Crystal; Symmetry; System; Theory; Remark; Result
InAs/InGaSb (In fraction 0.125) heterostructure, pseudomorphic on InAs(001); -; -; HSE06 with spin–orbit coupling; -; "conduction band step from the first layer to the second layer 0.823 eV; valence band step from the second layer to the first layer -0.655 eV; computed band gap of the first layer 0.300 eV; computed band gap of the second layer 0.468 eV"
tetragonal O6Os2Ru; P42/mnm; double counting: following, bands: pbesol, kelvin: 600; PBEsol+DMFT at 600 K; -; "magnetic-ion contribution to the states at the poorer edge of the DMFT gap (0 if there is no gap or a wide band sets it) 0.00 %; Z_DMFT 0.95"
orthorhombic Ag3Pt7; Amm2; -; r²SCAN; -; E_f 0.02 eV atom⁻¹
10H-CSi; P3m1; -; strained cells' stresses (r²SCAN); -; longitudinal elastic constant cl (input to AMSET) 499 GPa
triclinic S5Ta3; P1; (1-13) surface, 2 S (out of 5 S) termination above 5 Ta; r²SCAN; -; vacuum work function 5.05 eV
cubic K2O6SbTa; Fm-3m; -; r²SCAN; -; "E above hull 13 meV atom⁻¹; cohesive energy Ec 5.27 eV atom⁻¹; mass density 6.31 g/cm3; formation enthalpy with spin-orbit coupling -2.338 eV atom⁻¹"
monoclinic AgIrO8S2; C2/m; v_{Ir}, growth conditions giving the lowest defect formation energy; r²SCAN with HSE06 band edges; further charges may be stable; "ΔEf(q = -2) with the Fermi energy at the VBM 3.67 eV; ΔEf(q = -3) with the Fermi energy at the VBM 5.54 eV"
tetragonal CoCrV4; P4/mmm; -; r²SCAN with spin–orbit coupling; -; "orbital moment per Co atom (M ∥ c) 0.043 Bohr magnetons; orbital moment per Cr atom (M ∥ a) -0.006 Bohr magnetons; orbital moment per Co atom (M ∥ a) 0.044 Bohr magnetons"
monoclinic O5Sb2; C2/c; -; MACE-MPA-0 (machine-learned potential); -; lowest zone-centre optic mode frequency (negative when imaginary) 110.0 cm^-1
HfAu4Cd; C2/m; on the lattice of HfAu4Zn; GGA-PBEsol; -; ΘD (elastic) 218.8 K
orthorhombic AlZn3Zr2; Pmm2; -; r²SCAN; -; "absorption cross section per unit volume of a small sphere in water from 400 to 700 nm 15 μm²/μm³; absorption cross section per unit volume of a small sphere in water from 700 to 1350 nm 5.7 μm²/μm³"
trigonal Ba3HfMn2O9; P-3m1; -; r²SCAN; -; net magnetization 0.00 μB/atom
rhombohedral AsGa3O7; R3m; -; r²SCAN; signs depend on the cell's orientation; "ionic contribution to the clamped EO tensor element r22 1.42 pm/V; ionic contribution to the clamped EO tensor element r13 1.21 pm/V; ionic contribution to the clamped EO tensor element r51 0.64 pm/V; ionic contribution to the clamped EO tensor element r33 0.64 pm/V"
rhombohedral Sb3Sn8; R-3m; -; r²SCAN+rVV10; -; "bare Drude plasma energy 7.43 eV; minimum unscreened plasma energy over polarizations 7.31 eV; lowest plasmon frequency 14.30 eV; plasmonic FOM (−Re ε/Im ε) at 633 nm 2.3; total solar absorptance of an opaque surface 12 %; T_vis of a 10 nm film 17 %"
tetragonal Nb2Rh9W; P4/mmm; -; r²SCAN; -; "wavelength of the reflectance dip 620 nm; reflectance at the local minimum of the reflection spectrum 63 %"
CaBi2; Cmcm; -; r²SCAN with spin–orbit coupling; The undoped crystal's own electrons and holes change the coefficient by 10 μV/K or more up to 10²¹ per cm³ at 300 K, up to 10²¹ at 600 K and up to 10²¹ at 900 K, and the second set's often at heavier doping and lower temperature too. Those values, of which some even have their sign reversed, hang on the overlap, and on giving electrons and holes the same relaxation time. r2SCAN can close a real gap; "thermopower of the undoped material at 600 K assuming DOS-proportional scattering -9 uV/K; thermopower of the undoped material at 900 K assuming DOS-proportional scattering -16 uV/K"